compound & space group & system & functional & remark & result & experimental value \\
\hline
TcPaFeO$_{6}$ & P-31c, No. 163 & - & r2SCAN+U & - & valence-band hole effective mass within the ab plane 6.8 mₑ; hole effective mass along the c axis 2.9 mₑ & - \\
V$_{5}$Ba$_{5}$O$_{14}$ & C2, No. 5 & - & r2SCAN+U & - & V–O nearest-neighbor distance 1.71 angstrom; Ba–O nearest-neighbor distance 2.66 angstrom & - \\
C$_{12}$H$_{8}$P$_{8}$ & P-1, No. 2 & - & HSE06 & - & computed band-gap energy 2.83 eV & - \\
periclase (MgO) & - & magnesium divacancy (Va$_{\mathrm{Mg}}$–Va$_{\mathrm{Mg}}$) & HSE06 & v_Mg–v_Mg(0) can rearrange into a lower defect; the host may rearrange around v_Mg–v_Mg(0) & net spin moment at charge 0 2 μB & - \\
Cmcm TiSi2(010) on P41212 TeO2(100) & - & - & r2SCAN+rVV10 & - & shortest nearest-neighbor distance across the interface 1.79 angstrom; dipole potential step across the interface 0.48 eV & - \\
Cs2Hg3Ge2S8 & P-1 & - & r2SCAN+rVV10 & - & elastic constant C$_{45}$ -0.6 GPa; elastic constant C$_{46}$ 0.6 GPa; elastic constant C$_{56}$ -0.1 GPa & - \\
V$_{2}$In$_{2}$O$_{7}$ & Cm, No. 8 & - & r2SCAN+U and HSE06 & - & largest thickness-shear coupling k² 2.1 %; highest e$_{31}$,f under substrate clamping 0.69 C/m²; (e$_{31}$,f²/ε)_max 1.8 GPa & - \\
CdV$_{2}$P$_{4}$O$_{14}$ & P-1, No. 2 & - & r2SCAN+U & - & average Cd Bader charge 1.46 e; average V Bader charge 2.07 e; average P Bader charge 3.90 e; average O Bader charge -1.51 e & - \\
HfTiZn6 & P4/mmm & - & r2SCAN & - & main component V$_{zz}$ of the EFG tensor at Hf 3.20 ×10²¹ V/m²; Hf-site field-gradient asymmetry parameter 0.00; magnitude of e²qQ/h at the Hf site 260 MHz; maximum hafnium nuclear quadrupole resonance (NQR) frequency 55.8 MHz; main component V$_{zz}$ of the EFG tensor at Ti -0.77 ×10²¹ V/m²; Ti-site field-gradient asymmetry parameter 0.00 & - \\
Ag$_{4}$MgLa & F-43m, No. 216 & - & r2SCAN & - & colour parameter L* 82; CIELAB a* (+ red, − green) 1; b* (CIELAB color) 5; chroma C* 5 & - \\
monoclinic ZnAs$_{2}$ & - & - & HSE06 & - & heat of formation -0.23 eV/atom & formation enthalpy -0.11 eV/atom (298 K) \\
MoW$_{3}$S$_{8}$ & P-6m2, No. 187 & holes & HSE06+SOC & - & Seebeck coefficient α for a doping density of 1e+18/cm³ at 600 K 523 μV/K; Seebeck coefficient α for a doping density of 1e+19/cm³ at 600 K 326 μV/K; Seebeck coefficient α for a doping density of 1e+20/cm³ at 600 K 149 μV/K; Seebeck coefficient α for a doping density of 1e+21/cm³ at 600 K 66 μV/K & - \\